Formula	Space group	expt.	Theory	Result
orthorhombic lead magnesium tungstate	-	-	r²SCAN shifted to the HSE06 gap	refractive index at 589 nm for light polarized along a 2.43; index of refraction for b-polarized light (589 nm) 2.48; refractive index along the c axis at 589 nm 2.45
orthorhombic Au2CaSb	Pmmm, #47	-	DFT-r2SCAN	principal EFG component V_zz at the Ca site -1.03 ×10²¹ V/m²; EFG asymmetry (Ca) 0.05; magnitude of the Ca quadrupole coupling constant 1.01 MHz; highest NQR transition frequency for Ca 0.217 MHz; principal EFG component V_zz at the Sb site -17.0 ×10²¹ V/m²; EFG asymmetry (Sb) 0.62
tetragonal FeMnV2	P4/mmm, #123	-	DFT-r2SCAN	principal EFG component V_zz at the V site 0.58 ×10²¹ V/m²; EFG asymmetry (V) 0.81; magnitude of the V quadrupole coupling constant 0.733 MHz; highest NQR transition frequency for V 0.146 MHz; principal EFG component V_zz at the Mn site -0.54 ×10²¹ V/m²; EFG asymmetry (Mn) 0.00
monoclinic PaInTl2Cl8	P2/m, #10	-	DFT-HSE06	calculated min. direct gap 1.97 eV; calculated band gap in the presence of spin-orbit coupling 1.82 eV; calculated SOC-corrected minimum direct gap 1.84 eV
SrSe(100)/YOF(0001) heterostructure	-	-	r²SCAN+rVV10 with HSE06 band edges	valence band offset (SrSe relative to YOF) 2.70 eV; conduction band offset (SrSe relative to YOF) -1.02 eV
orthorhombic B5N3P2	Imm2, #44	-	DFT (LDA)	calculated E_g 0.16 eV
Na12Fe12Te7SeO48	R-3	-	r²SCAN+rVV10	volume 12.0 Å³/atom
α-bismuth ferrite	-	BiFeO3 (perovskite): saturation moment per atom 0.01 μB (in a saturating field, 5 K, weak ferromagnetism of canted antiferromagnet, epitaxial film, SQUID magnetometry)	r²SCAN+rVV10	total magnetic moment per atom 0.00 Bohr magnetons per atom
ScRhGaAl4	P4/mmm	-	DFT-HSE06	near-Fermi-level density of states (DOS, window half-width ≈ 0.2 eV) 0.224 states/eV per atom; G_Hill 66.96 GPa; Young's modulus (Voigt–Reuss–Hill average) 166.5 GPa; stiffness matrix element C11 219.3 GPa; stiffness matrix element C12 40.09 GPa; stiffness matrix element C13 62.21 GPa
orthorhombic BiRhSm	Pnma, #62	-	DFT-r2SCAN	mean Sm Bader volume 19.4 Å^3; mean Rh Bader volume 23.5 Å^3; mean Bi Bader volume 26.6 Å^3
PuTa3O10	Fddd	-	r²SCAN+U	formation energy -3.20 eV atom⁻¹
orthorhombic AlGaNi	Pnma, #62	-	DFT-r2SCAN	wavelength of the reflectance dip 450 nm; reflectivity at the dip 41 %